Simulation summary

1. Mg₂BaLi₂Si₂ (space group R3̄m, No. 166): r²SCAN average Bader volume per Li atom 3.9 Å^3, average Bader volume per Ba atom 31.2 Å^3, average Bader volume per Mg atom 7.7 Å^3, average Bader volume per Si atom 51.7 Å^3
2. Tl3Sr2USe6 (space group C2/m): r2SCAN+rVV10 mh at 5° to the (001) plane normal 0.56 mₑ, b-axis hole effective mass 1.2 mₑ, effective mass of holes at 5° to the a-axis 1.9 mₑ
3. CoNiAgO₄ (space group P2/c, No. 13): HSE06 calculated minimum direct band gap 1.99 eV
4. CdSiCl₆ (space group R3̄, No. 148): evGW@r2SCAN calculated lowest direct bandgap 5.434 eV
5. CoAl12 (space group Im-3): r²SCAN ε″ (interband, 3 eV) 19, ε″ (interband, 5 eV) 3.5
6. YSbS (space group I4/mmm, No. 139): r²SCAN ε″ (interband, 0.5 eV) 1.6, ε″ (interband, 0.75 eV) 1.4, ε″ (interband, 1 eV) 2.3, ε″ (interband, 1.25 eV) 11, ε″ (interband, 1.5 eV) 9.0, ε″ (interband, 2 eV) 5.2
7. ScY₆La (space group P4/mmm, No. 123): r²SCAN occupation n_3d per Sc atom 1.6, band center ε_3d − EF of occupied Sc states -0.74 eV
8. Pt(111) bonded to Li-terminated LiAlO₂(101) (γ-LiAlO2 type): r2SCAN+rVV10 with HSE06 band edges n-type Schottky barrier height 3.65 eV